r2SCAN meta-GGA gives Tl₃CrTe₃ [P6₃/m] a conventional cell volume (Z = 2) of 490.0 Å³.

DFT (PBE) gives zinc-blende gallium(III) antimonide a volume of the unit cell of 242.3 Å³ and a number of formula units Z of 4.

r²SCAN+U+rVV10 gives MnB₂O₄ [I4₁22] a conventional cell volume of 227.1 Å³ and a number of formula units Z of 4.

DFT (PBEsol) predicts that In₄Si₃GeO₁₄ [P1] (remark: doubtful: the cell isn't fully relaxed) has a unit cell volume of 267.4 Å³ and a number of formula units Z of 1.

r²SCAN+rVV10 predicts that MoO₂F [P3₁21] has a cell volume V (12 atoms) of 170.3 Å³.

r2SCAN meta-GGA predicts that TiMo₄Ga₂ [Pmm2] has a unit cell volume (Z = 10) of 1060 Å³ and a volume per atom of 15.15 Å³.

r2SCAN meta-GGA gives Cr2N [Pnnm] a cell volume (Z = 2) of 62.94 Å³.

DFT-LDA predicts that MgRu₂Al₃ [P4/mmm] has a unit cell volume (Z = 1) of 86.13 Å³ and a volume per atom of 14.36 Å³.

optB88-vdW predicts that copper iron diselenide (CuFeSe₂) [P4̄2m] has a volume of the conventional unit cell of 167.2 Å³ and a number of formula units Z of 2.

DFT (PBE) gives CSi₃ [C2/m] a conventional cell volume (16 atoms) of 251.0 Å³ and a volume per atom of 15.69 Å³.

MACE-MPA-0 (machine-learned potential) predicts that Pb₂SnSSe₂ [Immm] has a unit cell volume of 342.2 Å³ and a number of atoms in the cell of 12.

r2SCAN meta-GGA predicts that LiMgH₃ [R3c] has a unit cell volume (hexagonal axes) of 280.8 Å³, a number of formula units Z of 6 and a volume per atom of 9.360 Å³.

DFT-LDA predicts that CH₃F [P2₁/c] has a unit cell volume (Z = 4) of 155.4 Å³.

r²SCAN+U+rVV10 gives CH10Cl3MnNO2 [P21/c] a cell volume V of 786.2 Å³ and a number of atoms in the cell of 72.

r2SCAN meta-GGA gives Ca2MgZnGa4Al2 [C222] a volume of the unit cell of 399.4 Å³ and a number of atoms in the cell of 20.

r2SCAN meta-GGA predicts that PdTl₂F₆ [Fm3̄m] has a unit cell volume (Z = 4) of 624.0 Å³.

optB86b-vdW gives As₂TeS₂ [Cmc2₁] a unit cell volume of 533.4 Å³ and a number of formula units Z of 4.

DFT (PBEsol) predicts that PtMoO₄ [P2/c] has a cell volume of 131.3 Å³ and a number of atoms in the cell of 12.

r²SCAN+rVV10 gives MnGa [Pm3̄m] a volume of the conventional unit cell of 28.23 Å³ and a number of atoms in the cell of 2.

HSE06 hybrid DFT gives Ca₃PCl₃ perovskite a unit cell volume of 185.3 Å³ and a number of formula units Z of 1.

MACE-MPA-0 (machine-learned potential) predicts that Tl₂ZnZrS₄ [C2/m] has a volume of the conventional unit cell of 384.4 Å³ and a number of atoms in the cell of 16.

r2SCAN meta-GGA predicts that YRuRh [Imma] has a volume of the unit cell of 211.8 Å³ and a number of formula units Z of 4.

r²SCAN+rVV10 gives ScTi₃N₅ [Cm] a volume of the conventional unit cell (18 atoms) of 194.8 Å³.

HSE06 hybrid DFT predicts that NaMoIn₂F₆ [I4/mmm] has a conventional cell volume of 328.4 Å³, a number of atoms in the cell of 20 and a volume per atom of 16.42 Å³.

r²SCAN+rVV10 predicts that AcSeI [P4/nmm] has a unit cell volume (6 atoms) of 224.8 Å³ and a volume per atom of 37.47 Å³.

r2SCAN meta-GGA predicts that MgAsO3 [R-3] has a unit cell volume (hexagonal axes) of 315.5 Å³, a number of formula units Z of 6 and a volume per atom of 10.52 Å³.

EAM (force field) predicts that Ag₈Ni [I4/mmm] has a conventional cell volume of 297.9 Å³, a number of atoms in the cell of 18 and a volume per atom of 16.55 Å³.

HSE06 hybrid DFT gives Rb₂KInI₃Br [Pm] a conventional cell volume (Z = 1) of 369.2 Å³.

DFT (PBE) predicts that PdPt₃GeSi₃ [Pm] has a unit cell volume (8 atoms) of 125.2 Å³ and a volume per atom of 15.65 Å³.

DFT (PBEsol) predicts that Sn₃Ge₇C₂ [Cm] has a unit cell volume of 494.2 Å³ and a number of formula units Z of 2.

OFR2 gives BaAg₂SnS₄ [I222] a unit cell volume of 391.4 Å³, a number of atoms in the cell of 16 and a volume per atom of 24.46 Å³.

r2SCAN meta-GGA predicts that A15 V3Ga [Pm-3n] has a unit cell volume of 111.6 Å³, a number of formula units Z of 2 and a volume per atom of 13.95 Å³.